First-principles data

γ-Ca3(PO4)2, interstitial hydrogen atom
functional: r2SCAN with HSE06 band edges
transition level above valence band (+1/-1): 4.62 eV
transition level below conduction band (+1/-1): 2.87 eV

Cd4Te3S (#31), tellurium self-interstitial
functional: DFT-HSE06
transition level above valence band (+2/+1): 0.17 eV
transition level below conduction band (+2/+1): 1.48 eV
transition level above valence band (+1/0): 0.59 eV
transition level below conduction band (+1/0): 1.05 eV

ferroelectric orthorhombic HfO2, tantalum atom occupying a hafnium lattice site adjacent to an aluminum atom occupying a hafnium lattice site
functional: DFT-r2SCAN
remark: some electrons of Al_Hf–Ta_Hf(-5) may be the host's own; Al_Hf–Ta_Hf(-5) may not be converged; some electrons of Al_Hf–Ta_Hf(-6) may be the host's own; Al_Hf–Ta_Hf(-6) may not be converged
transition level above valence band (-5/-6): 4.87 eV

Ba2LaSbO6 (#148), antimony vacancy
functional: DFT-HSE06
transition level above valence band (+3/+2): 1.31 eV
transition level below conduction band (+3/+2): 4.54 eV
transition level above valence band (+2/+1): 1.47 eV
transition level below conduction band (+2/+1): 4.39 eV
transition level above valence band (+1/-1): 2.06 eV
transition level below conduction band (+1/-1): 3.79 eV

wurtzstannite Cu2ZnSnS4, nitrogen atom occupying a sulfur lattice site, Wyckoff position 2a (0, 0.67, 0.38)
functional: DD-RSH-CAM
remark: further charges may be stable
transition level above valence band (0/-1): 1.30 eV
transition level below conduction band (0/-1): 0.38 eV

SrSc2(SeO3)4 (#2), antisite strontium on the scandium sublattice, reduced coordinates (0.5, 0.5, 0), position 1e
functional: DD-RSH-CAM
remark: further charges may be stable
transition level above valence band (0/-1): 1.65 eV
transition level below conduction band (0/-1): 5.78 eV

SrMgSi (#62), strontium self-interstitial
functional: r2SCAN with HSE06 band edges
remark: further charges may be stable
transition level above valence band (+2/+1): 0.32 eV
transition level below conduction band (+2/+1): 0.03 eV
transition level above valence band (+1/0): 0.35 eV
transition level below conduction band (+1/0): 0.01 eV

Ba3MgSb2O9 (P63/mmc), Sb vacancy
functional: DD-RSH-CAM
transition level above valence band (-2/-4): 3.80 eV
transition level below conduction band (-2/-4): 2.65 eV
transition level above valence band (-4/-5): 4.15 eV
transition level below conduction band (-4/-5): 2.30 eV

Sr6TiO8 (#225), antisite titanium on the strontium sublattice
functional: DD-RSH-CAM
remark: further charges may be stable
transition level above valence band (+2/+1): 4.30 eV
transition level above valence band (+1/0): 4.73 eV
transition level below conduction band (+1/0): 1.51 eV

HfZrO4 (Pc), interstitial H next to interstitial H, an ordered alloy
functional: PBE0
transition level above valence band (+2/0): 4.19 eV
transition level above valence band (0/-2): 4.36 eV

Mg2AsN3 (#36), antisite arsenic on the nitrogen sublattice, site 8b, x/a = 0.15, y/b = 0.19, z/c = 0.41
functional: DD-RSH-CAM
remark: further charges may be stable
transition level above valence band (0/-2): 4.49 eV
transition level below conduction band (0/-2): 0.46 eV

Al2MgO4 glass, yttrium atom occupying an aluminum site, ⟨…⟩ over sites
functional: DFT-HSE06
remark: this method failed its lab check; a learned potential made the glass; often metastable
transition level above valence band (0/-1): 5.50 eV
transition level below conduction band (0/-1): -0.33 eV

CaGeO3 perovskite (Pnma), Sb on Ge's site
functional: DFT-HSE06
transition level above valence band (+1/0): 3.86 eV
transition level below conduction band (+1/0): 0.02 eV

InNbO4 (#12), oxygen vacancy, lattice site 4i, frac. coords [0.13, 0, 0.99]
functional: r2SCAN with HSE06 band edges
transition level above valence band (+2/0): 2.75 eV
transition level below conduction band (+2/0): 2.30 eV
transition level above valence band (0/-1): 3.91 eV
transition level above valence band (-1/-2): 4.80 eV

hexagonal La2O3 (P-3m1), Si on La's site next to Zr on La's site
functional: DFT-r2SCAN
remark: the host may rearrange around Si_La–Zr_La(0)
transition level above valence band (+2/0): 3.67 eV

KBePO4 (Pna21), interstitial H
functional: r2SCAN with HSE06 band edges
transition level above valence band (+1/-1): 4.13 eV
transition level below conduction band (+1/-1): 3.08 eV